Simulation summary

Calculations on Ni8Ir18Sn (#71) with r²SCAN yield a conventional cell volume of 722.5 Å³ and a number of atoms in the cell of 54.
Calculations on Al8PAs7 (#8) with r²SCAN yield a unit-cell volume of 724.3 Å³ and a number of formula units Z of 2.
Calculations on PbCdSe2 (#140) with r²SCAN yield a unit cell volume (16 atoms) of 406.8 Å³.
Calculations on rutile VO2 with GGA-PBEsol yield a cell volume (Z = 2) of 57.84 Å³ and a volume per atom of 9.641 Å³.
With r²SCAN+rVV10, we obtain for Tl3InNp2S6 (C2/m) a volume of the unit cell of 629.3 Å³, a number of atoms in the cell of 24 and a volume per atom of 26.22 Å³.
With LDA, we obtain for LaYH6O6 (#174) a cell volume (14 atoms) of 122.6 Å³.
With r²SCAN+rVV10, we obtain for Ag2GeSbSe4 (#31) a volume of the conventional unit cell of 355.0 Å³ and a number of atoms in the cell of 16.
Calculations on NbFeP (#62) with r²SCAN yield a volume of the unit cell (Z = 4) of 150.8 Å³.
With r²SCAN, we obtain for Li2Sr2ScAlN4 (#4) a unit cell volume of 275.2 Å³, a number of formula units Z of 2 and a volume per atom of 13.76 Å³.
With HSE06, we obtain for LiCu2VS4 (P-42m) a unit cell volume (8 atoms) of 176.8 Å³.
With PET-OMat-S (machine-learned potential), we obtain for Mg2SSe (#115) a cell volume V of 99.89 Å³, a number of formula units Z of 1 and a volume per atom of 24.97 Å³.
Calculations on VPdS2 (#187) with r²SCAN+rVV10 yield a unit cell volume (4 atoms) of 62.80 Å³.
With MS-PBEl, we obtain for Ru a unit cell volume (2 atoms) of 26.89 Å³.
Calculations on PbScInBr6 (#149) with r²SCAN+rVV10 yield a unit cell volume (Z = 1) of 314.4 Å³.
With r²SCAN, we obtain for LiGd2OsO6 (P21/c) a unit cell volume (20 atoms) of 233.2 Å³.
Calculations on ε-HfH2 with optB88-vdW yield a volume of the unit cell of 50.99 Å³ and a number of formula units Z of 2.
Calculations on Nb3TiC2N2 (P3m1) with PET-OMat-S (machine-learned potential) yield a volume of the conventional unit cell (Z = 1) of 86.93 Å³.
Calculations on Ga2Al2PAs3 (#160) with B1WC yield a unit cell volume (hexagonal axes) of 523.3 Å³, a number of atoms in the cell of 24 and a volume per atom of 21.80 Å³.
With MACE-MPA-0 (machine-learned potential), we obtain for BaAuCdGe2 (#119) a cell volume V (10 atoms) of 241.5 Å³.
Calculations on LiWO3(OH) (#2) with r²SCAN yield a volume of the conventional unit cell (Z = 2) of 162.1 Å³.
With r²SCAN, we obtain for Sr2RhIr3Sb4 (P-4m2) a cell volume of 221.6 Å³ and a number of atoms in the cell of 10.
Calculations on Zn4InSn (#216) with r²SCAN yield a cell volume V of 441.8 Å³ and a number of formula units Z of 4.
Calculations on Cs2InGaCl6 (Fm-3m) with r²SCAN+rVV10 yield a cell volume of 1199 Å³ and a number of formula units Z of 4.
With GGA-PBEsol, we obtain for Mn3Pt4In (#139) (remark: not the ground state) a conventional cell volume of 240.5 Å³ and a number of formula units Z of 2.